{"formula": "LiGd₃SiS₇", "sg": "P6₃", "xc": "DFT (r2SCAN)", "effective density of states for holes at T = 300 K [cm⁻³]": 6.8e+19, "energy separation to the next valence band of the same spin [eV]": 0.00, "energy spacing ΔE between the α- and β-spin valence-band tops [eV]": 0.02}
{"formula": "Ti₂PtCu", "sg": "P4/mmm", "xc": "DFT (r2SCAN)", "average QTAIM charge of Ti [e]": 1.25, "average QTAIM charge of Pt [e]": -1.84, "average QTAIM charge of Cu [e]": -0.66}
{"formula": "LiNpBr₆", "sg": "R3̄", "xc": "r2SCAN+rVV10 shifted to the HSE06 gap", "refractive index perpendicular to the c axis at 589 nm": 2.49, "c-axis refractive index at 589 nm": 2.59}
{"formula": "In₁₅SnO₂₄", "sg": "R3̄", "xc": "DFT (r2SCAN)", "bulk modulus B0 [GPa]": 166}
{"formula": "Ru₂SeS₃", "sg": "P2₁", "xc": "r2SCAN + spin-orbit coupling", "remark": "The undoped crystal's own electrons and holes change the coefficient by 10 μV/K or more up to 10¹⁸ per cm³ at 600 K and up to 10²⁰ at 900 K, and the second set's often at heavier doping and lower temperature too. Those values, of which some even have their sign reversed, hang on the gap, and on giving electrons and holes the same relaxation time. r2SCAN usually makes a gap too narrow. HSE06 gives these bands a gap of 1.45 eV", "intrinsic Seebeck coefficient at 600 K with DOS scattering [μV/K]": -542, "intrinsic Seebeck coefficient at 900 K with DOS scattering [μV/K]": -344}
{"formula": "Na₂MnGeS₄", "sg": "I4̄", "xc": "DFT (r2SCAN)", "energy above the convex hull [meV atom⁻¹]": 14, "E_coh [eV/atom]": 3.65, "density [g cm⁻³]": 2.66}
{"formula": "Gd₂GeO₅", "sg": "P2₁/c", "xc": "r2SCAN and HSE06", "wavenumber of the most intense infrared band [1/cm]": 293, "band strength A of the most intense IR absorption [km/mol]": 729, "total IR intensity [km/mol]": 5859, "maximum polar LO phonon wavenumber [1/cm]": 862}
{"formula": "RbDyS₂", "sg": "R3̄m", "case": "thulium replacing dysprosium, optimal growth conditions for forming the defect", "xc": "r2SCAN+rVV10 with HSE06 band edges", "ΔEf(q = +2) with the Fermi energy at the VBM [eV]": 0.60, "ΔEf(q = +1) with the Fermi energy at the VBM [eV]": 0.02, "ΔEf(q = 0) with the Fermi energy at the VBM [eV]": 0.02}